DFT (r2SCAN) gives the (1 0 9) tetragonal Fe5Pt4 surface (space group I4/mmm, #139) (remark: on (109), next to Fe) a barrier to splitting adsorbed H2S in r2SCAN of 0.19 eV, an energy of H2S's fragments side by side in r2SCAN of -1.90 eV and a transition-state energy for splitting H2S in r2SCAN of -0.439 eV.